Simulation summary

1. Ba7Ca16BeBr48 [#157]: r2SCAN0 volume of the unit cell (Z = 1) 2636 Å³
2. Pt4Ni4Ge3Si5 [#6]: PBEsol conventional cell volume 222.1 Å³, number of formula units Z 1
3. Na2SrMgBi2 [#115]: MACE-MPA-0 (machine-learned potential) unit-cell volume (Z = 1) 206.2 Å³
4. Te2PtS6 [C2/m]: rev-vdW-DF2 unit-cell volume (Z = 2) 420.9 Å³, volume per atom 23.38 Å³
5. SrCu2S2 [#164]: r2SCAN unit cell volume 92.62 Å³, number of atoms in the cell 5
6. CoCu2O3 [Cmmm]: MACE-MPA-0 (machine-learned potential) (remark: not the ground state) unit cell volume (12 atoms) 123.6 Å³, volume per atom 10.30 Å³
7. UCoH [#63]: r2SCAN unit-cell volume 155.4 Å³, number of formula units Z 4
8. Ga5Al3As8 [Cm]: LDA volume of the conventional unit cell 711.9 Å³, number of formula units Z 2
9. Sr2Sn2SeS3 [#8]: r2SCAN unit cell volume (16 atoms) 441.8 Å³, volume per atom 27.61 Å³
10. Cs2CAs2 [#139]: PET-MAD-S 1.6 (machine-learned potential) volume of the conventional unit cell (Z = 2) 540.7 Å³
11. Ra2CuCl6 [#14]: r2SCAN+U+rVV10 volume of the conventional unit cell (Z = 2) 518.9 Å³
12. Cs2La2Bi2S [#139]: r2SCAN volume of the conventional unit cell (Z = 2) 619.5 Å³